Ga<sub>2</sub>AlSb<sub>3</sub> (I-4m2, tetragonal), (100) facet, 4.4 Å thick film | r²SCAN | surface IP 5.16 eV
CdZnSe<sub>2</sub> (R3m, rhombohedral), (11-20) facet, 4.2 Å thick film | LDA | surface IP 5.96 eV